| compound | symmetry | system | method | result | observed |
|---|---|---|---|---|---|
| KH(100) [Fm-3m]/BaSnO3(100) [Pm-3m] interface | - | - | r2SCAN+rVV10 with HSE06 band edges | valence-band edge of KH above that of BaSnO3 -0.342 eV; conduction-band edge of KH above that of BaSnO3 1.58 eV | - |
| LaPt4Zn | P-6m2, #187 | - | r2SCAN | real part of the relative permittivity at 633 nm -2.2; imaginary dielectric function ε_2(633 nm) 21 | - |
| TaNb2Ru5 | Pbam, #55 | - | r2SCAN | V_zz(Ta) 12.9 ×10²¹ V/m²; asymmetry parameter of the electric field gradient at Ta 0.40; Ta NQCC (absolute value) 986 MHz; highest ν_NQR(Ta) 208 MHz; V_zz(Nb) -1.64 ×10²¹ V/m²; asymmetry parameter of the electric field gradient at Nb 0.68 | - |
| Ca9Fe2N8 | C2/m, #12 | - | r2SCAN | nearest-neighbour bond length d(Fe–N) 1.71 Å; nearest-neighbour bond length d(Ca–N) 2.30 Å | - |
| Bi4GeS7 | Cm | - | r2SCAN shifted to the HSE06 gap + SOC | long-wavelength refractive index 4.04; optical permittivity ε_opt 16.3; optical constant n at 589 nm 4.34; Δn (long-wavelength limit) 0.695; refractive-index anisotropy at 589 nm 0.366; photon energy hν at the 1 per micron onset of direct absorption 0.94 eV | - |
| nickel monoboride (NiB) | Pnma, #62 | - | r2SCAN | ε_2^inter(0.5 eV) 51; ε_2^inter(0.75 eV) 35; ε_2^inter(1 eV) 23; ε_2^inter(1.25 eV) 20; ε_2^inter(1.5 eV) 17; ε_2^inter(2 eV) 17 | - |
| potassium selenate tellurate (K2(H6TeO6)(SeO4)) | C2/c, #15 | - | HSE06 | computed E_g^dir 5.78 eV; computed E_g (with SOC) 5.71 eV; computed direct band gap with SOC 5.78 eV | - |
| Fe2N | P-1 | - | r2SCAN | net magnetic moment μ 1.0 μB/atom | Fe2N (ζ, Pbcn): saturation moment per atom 0.033 μB (0 K) |
| ZrAgIn | P63/mmc, #194 | - | r2SCAN | real part of the relative permittivity at 633 nm -2.4; imaginary dielectric function ε_2(633 nm) 16 | - |
| Sc2Hf2Zr | Cmcm, #63 | - | r2SCAN | mean Bader atomic volume of scandium 18.2 Å3; mean Bader atomic volume of hafnium 27.0 Å3; mean Bader atomic volume of zirconium 26.5 Å3 | - |
| Pt7Au | Fm-3m, #225 | interstitial Li | r2SCAN | ΔV on adding one Li atom 13.5 Å3; Li-induced change in net cell magnetic moment (one atom added) 8.18 μB | - |
| aluminum antimonate (AlSbO4) | P-421m, #113 | - | the RPA on formation and cohesion (on r2SCAN's orbitals) | ΔE_f^RPA -2.36 eV/atom; RPA cohesive energy 4.99 eV/atom | - |